{"formula": "VCuSi", "sg": "Pnma", "xc": "r²SCAN", "max. atomic-sphere spin moment ms [μB]": 1.01}
{"formula": "orthorhombic BiSbOS2", "sg": "Cmc2_1, #36", "xc": "r²SCAN", "mh* (harmonic average over directions) [mₑ]": 0.554}
{"formula": "hexagonal Ce3Ru4Al12", "sg": "P6_3/mmc, #194", "xc": "r²SCAN", "resistivity–mean free path product along the worst axis [×10⁻¹⁶ Ω m²]": 113}
{"formula": "orthorhombic Sr2ZnAl2", "sg": "Immm, #71", "xc": "r²SCAN", "resistivity–mean free path product along the worst axis [×10⁻¹⁶ Ω m²]": 51.1}
{"formula": "monoclinic CsAg3S2", "sg": "C2/m, #12", "case": "holes in the valence band", "xc": "HSE06 + SOC", "Seebeck coefficient at 300 K and a carrier concentration of 1e+18 cm⁻³ [μV K⁻¹]": 590, "Seebeck coefficient at 300 K and a carrier concentration of 1e+19 cm⁻³ [μV K⁻¹]": 392, "Seebeck coefficient at 300 K and a carrier concentration of 1e+20 cm⁻³ [μV K⁻¹]": 196, "Seebeck coefficient at 300 K and a carrier concentration of 1e+21 cm⁻³ [μV K⁻¹]": 51}
{"formula": "orthorhombic RbCuS4", "sg": "P2_12_12_1, #19", "xc": "r²SCAN", "avg. Bader charge (Rb) [e]": 0.85, "avg. Bader charge (Cu) [e]": 0.51, "avg. Bader charge (S) [e]": -0.34}
{"formula": "Ag2ZnSnS4", "sg": "I-4", "xc": "HSE06 + SOC", "intrinsic Seebeck coefficient at 900 K [μV K⁻¹]": -626}
{"formula": "monoclinic TaPt2Cu2", "sg": "C2/m, #12", "xc": "r²SCAN", "shear modulus [GPa]": 80.1, "elastic modulus (E) [GPa]": 215, "negative ratio of transverse to axial strain": 0.34, "volumetric mass density [g cm⁻³]": 16.3, "bulk modulus under hydrostatic loading [GPa]": 229, "universal anisotropy factor AU": 1.0}
{"formula": "tetragonal Ag2MgSnS4", "sg": "I-4, #82", "case": "point defect Al_Mg", "xc": "HSE", "remark": "further charges may be stable", "(+/0) thermodynamic transition level above the valence band edge [eV]": 1.89, "(+/0) thermodynamic transition level below the conduction band edge [eV]": 0.04}
{"formula": "orthorhombic strontium monosilicide (SrSi)", "sg": "Pnma, #62", "xc": "GGA-PBEsol", "λ": 0.161, "electron mean free path at 300 K [nm]": 11.80}
{"formula": "DyMgPd", "sg": "P-62m", "xc": "r²SCAN", "bulk modulus B [GPa]": 77}
{"formula": "orthorhombic BiCuSF2(130) surface", "sg": "Cmcm, #63", "case": "outermost layer S, subsurface Bi", "xc": "r²SCAN", "shift of the outer S atoms toward the vacuum, relative to the slab midplane [angstrom]": 0.05}
{"formula": "monoclinic C4H7BrClNS2", "sg": "Cc, #9", "xc": "PET-MAD-S 1.6 (machine-learned potential)", "arithmetic mean of the Voigt and Reuss shear moduli [GPa]": 2.60, "Young's modulus (Voigt–Reuss–Hill average) [GPa]": 6.96, "VRH Poisson's ratio": 0.338, "polycrystalline longitudinal sound velocity [km s⁻¹]": 2.384, "transverse elastic wave velocity in the polycrystal [km s⁻¹]": 1.179, "elastic-constant Debye temperature TD [K]": 164.3}
{"formula": "tetragonal Ca4RhP", "sg": "P4/mmm, #123", "xc": "r²SCAN", "resistivity–mean free path product along the worst axis [×10⁻¹⁶ Ω m²]": 33.0, "current spin polarisation P [%]": 4}
{"formula": "monoclinic La6As2TeS3", "sg": "C2/m, #12", "xc": "r²SCAN+rVV10", "DOS-weighted average of E − EF over occupied S 3p states [eV]": -4.58}
{"formula": "rock-salt KH(100) with a cubic CdS(110) overlayer", "xc": "r²SCAN+rVV10 with HSE06 band edges", "valence band offset of the film with respect to the substrate [eV]": 1.35, "conduction band offset of the film with respect to the substrate [eV]": -1.05}
{"formula": "trigonal NaRaCuF6", "sg": "P312, #149", "xc": "r²SCAN", "closest Cu–F contact distance [angstrom]": 1.90, "closest Na–F contact distance [angstrom]": 2.25, "closest Ra–F contact distance [angstrom]": 2.68}
{"formula": "triclinic YPdF5", "sg": "P-1, #2", "xc": "r²SCAN", "frequency of the strongest IR mode [cm⁻¹]": 503, "absolute infrared intensity of the most intense band [km/mol]": 599, "total IR intensity [km/mol]": 2164, "highest LO frequency of the IR-active modes [cm⁻¹]": 613}
{"formula": "film of Sn(100) on rock salt-structured NaF(110)", "xc": "r²SCAN+rVV10", "remark": "this method failed a lab check: a work of adhesion's change between two substrates", "work of separation [J/m2]": 0.350, "Wad (capped at 2γ_metal) [J/m2]": 0.348, "contact angle θ [degrees]": 114}
{"formula": "orthorhombic Pt2Ge3", "sg": "Pnma, #62", "case": "holes in the valence band", "xc": "r²SCAN + SOC", "remark": "The undoped crystal's own electrons and holes change the coefficient by 10 μV/K or more up to 10²¹ per cm³ at 300 K, up to 10²¹ at 600 K and up to 10²¹ at 900 K, and the second set's often at heavier doping and lower temperature too. Those values, of which some even have their sign reversed, hang on the overlap, and on giving electrons and holes the same relaxation time", "Seebeck coefficient at 900 K and a carrier concentration of 1e+18 cm⁻³ [μV K⁻¹]": -5, "Seebeck coefficient at 900 K and a carrier concentration of 1e+19 cm⁻³ [μV K⁻¹]": -5, "Seebeck coefficient at 900 K and a carrier concentration of 1e+20 cm⁻³ [μV K⁻¹]": -5, "Seebeck coefficient at 900 K and a carrier concentration of 1e+21 cm⁻³ [μV K⁻¹]": -4}
{"formula": "Rb2TiO3", "sg": "Cmcm", "case": "no spin", "xc": "r²SCAN+rVV10", "volumetric mass density [g cm⁻³]": 4.31, "energy of cohesion [eV/atom]": 5.19}
{"formula": "orthorhombic selenium trioxide (SeO3)", "sg": "Ama2, #40", "xc": "r²SCAN+rVV10", "volumetric mass density [g cm⁻³]": 3.72, "decomposition energy (negative if stable) [meV per atom]": 190, "energy of cohesion [eV/atom]": 3.20, "experiment": "SeO3 (P-421c): density = 3.44 g/cm³"}
{"formula": "triclinic Cs6SbTe5O11F7", "sg": "P-1, #2", "xc": "derived from HSE06, and from the study of self-trapping (r²SCAN+rVV10, with the carrier's self-interaction removed), with any spin-orbit correction", "calculated band gap (including any spin-orbit correction) minus the self-trapped hole level depth [eV]": 2.37}
{"formula": "low-temperature phase manganese bismuth(0001) surface", "case": "outermost layer half a plane of Bi, subsurface Mn", "xc": "r²SCAN", "site-projected magnetic moment of the outermost Mn atoms [μB]": 4.22}